With r2SCAN, we obtain for MgAg2Zn (space group I-4m2) a main component V_zz of the EFG tensor at Mg of 0.52 ×10²¹ V/m², an asymmetry parameter of the electric field gradient at Mg of 0.00, a magnitude of C_Q(Mg) of 2.50 MHz, a highest-frequency Mg NQR line of 0.750 MHz, a main component V_zz of the EFG tensor at Zn of -0.33 ×10²¹ V/m² and an asymmetry parameter of the electric field gradient at Zn of 0.00.
Calculations on C22H24Cd2N10O12S2 (space group P-1) with r2SCAN+rVV10 yield a main component V_zz of the EFG tensor at Cd of -4.62 ×10²¹ V/m², an asymmetry parameter of the electric field gradient at Cd of 0.04, a main component V_zz of the EFG tensor at S of -21.9 ×10²¹ V/m², an asymmetry parameter of the electric field gradient at S of 0.77, a magnitude of C_Q(S) of 36.8 MHz and a highest-frequency S NQR line of 20.1 MHz.
Calculations on LaPdAlGe2 (space group I-4m2) with r2SCAN yield a main component V_zz of the EFG tensor at La of 1.81 ×10²¹ V/m², an asymmetry parameter of the electric field gradient at La of 0.00, a magnitude of C_Q(La) of 9.03 MHz, a highest-frequency La NQR line of 1.93 MHz, a main component V_zz of the EFG tensor at Pd of -1.65 ×10²¹ V/m² and an asymmetry parameter of the electric field gradient at Pd of 0.00.
With r2SCAN, we obtain for Nb3Sb(PO4)6 (space group R3) a main component V_zz of the EFG tensor at Sb of -3.92 ×10²¹ V/m², an asymmetry parameter of the electric field gradient at Sb of 0.00, a magnitude of C_Q(Sb) of 51.4 MHz and a highest-frequency Sb NQR line of 15.4 MHz.
Calculations on K3Mn2Br5Cl2 (space group I4/mmm) with r2SCAN+U+rVV10 yield a main component V_zz of the EFG tensor at Mn of -2.07 ×10²¹ V/m², an asymmetry parameter of the electric field gradient at Mn of 0.00, a magnitude of C_Q(Mn) of 16.5 MHz, a highest-frequency Mn NQR line of 4.94 MHz, a main component V_zz of the EFG tensor at Cl of 6.12 ×10²¹ V/m² and an asymmetry parameter of the electric field gradient at Cl of 0.00.
With r2SCAN, we obtain for MnAl5 (space group I4/mcm) a main component V_zz of the EFG tensor at Mn of 0.40 ×10²¹ V/m², an asymmetry parameter of the electric field gradient at Mn of 0.00, a magnitude of C_Q(Mn) of 3.16 MHz and a highest-frequency Mn NQR line of 0.949 MHz.
With r2SCAN, we obtain for SrNiCuAl5 (space group Imm2) a main component V_zz of the EFG tensor at Sr of 5.56 ×10²¹ V/m², an asymmetry parameter of the electric field gradient at Sr of 0.13, a magnitude of C_Q(Sr) of 41.0 MHz, a highest-frequency Sr NQR line of 6.83 MHz, a main component V_zz of the EFG tensor at Ni of -1.12 ×10²¹ V/m² and an asymmetry parameter of the electric field gradient at Ni of 0.97.
With r2SCAN+U, we obtain for NaCo(CO3)2 (space group R-3) a main component V_zz of the EFG tensor at Na of -1.07 ×10²¹ V/m², an asymmetry parameter of the electric field gradient at Na of 0.00, a magnitude of C_Q(Na) of 2.68 MHz, a highest-frequency Na NQR line of 1.34 MHz, a main component V_zz of the EFG tensor at Co of -1.02 ×10²¹ V/m² and an asymmetry parameter of the electric field gradient at Co of 0.00.
With r2SCAN+rVV10, we obtain for Cs6Ho21Te34Cl (space group C2/m) a main component V_zz of the EFG tensor at Cl of -0.058 ×10²¹ V/m², an asymmetry parameter of the electric field gradient at Cl of 0.12, a magnitude of C_Q(Cl) of 0.114 MHz and a highest-frequency Cl NQR line of 0.057 MHz.
Calculations on La2Pd3InGa4 (space group P-4m2) with r2SCAN yield a main component V_zz of the EFG tensor at La of 6.21 ×10²¹ V/m², an asymmetry parameter of the electric field gradient at La of 0.32, a magnitude of C_Q(La) of 30.9 MHz, a highest-frequency La NQR line of 6.56 MHz, a main component V_zz of the EFG tensor at In of -7.21 ×10²¹ V/m² and an asymmetry parameter of the electric field gradient at In of 0.00.
With r2SCAN, we obtain for VWB3 (space group Cmcm) a main component V_zz of the EFG tensor at V of 1.64 ×10²¹ V/m², an asymmetry parameter of the electric field gradient at V of 0.32, a magnitude of C_Q(V) of 2.06 MHz, a highest-frequency V NQR line of 0.437 MHz, a main component V_zz of the EFG tensor at W of -6.62 ×10²¹ V/m² and an asymmetry parameter of the electric field gradient at W of 0.15.
Calculations on Ca8SnGe2 (space group C2/m) with r2SCAN yield a main component V_zz of the EFG tensor at Sn of -11.9 ×10²¹ V/m², an asymmetry parameter of the electric field gradient at Sn of 0.99, a main component V_zz of the EFG tensor at Ge of -1.05 ×10²¹ V/m², an asymmetry parameter of the electric field gradient at Ge of 0.77, a magnitude of C_Q(Ge) of 4.99 MHz and a highest-frequency Ge NQR line of 0.789 MHz.
With r2SCAN+rVV10, we obtain for Ba2MgAg3Sb4 (space group P-4m2) a main component V_zz of the EFG tensor at Ba of 2.99 ×10²¹ V/m², an asymmetry parameter of the electric field gradient at Ba of 0.20, a magnitude of C_Q(Ba) of 17.1 MHz, a highest-frequency Ba NQR line of 8.60 MHz, a main component V_zz of the EFG tensor at Mg of -0.23 ×10²¹ V/m² and an asymmetry parameter of the electric field gradient at Mg of 0.00.
With r2SCAN, we obtain for La3Rh2Sn7 (space group Cmmm) a main component V_zz of the EFG tensor at Rh of -1.99 ×10²¹ V/m² and an asymmetry parameter of the electric field gradient at Rh of 0.09.
With r2SCAN+U, we obtain for Ag5CoF8 (space group I-4) a main component V_zz of the EFG tensor at Co of 9.66 ×10²¹ V/m², an asymmetry parameter of the electric field gradient at Co of 0.00, a magnitude of C_Q(Co) of 98.1 MHz and a highest-frequency Co NQR line of 21.0 MHz.
With r2SCAN, we obtain for CaLa2MgRu (space group P4/mmm) a main component V_zz of the EFG tensor at Ru of -17.1 ×10²¹ V/m², an asymmetry parameter of the electric field gradient at Ru of 0.00, a magnitude of C_Q(Ru) of 190 MHz and a highest-frequency Ru NQR line of 57.0 MHz.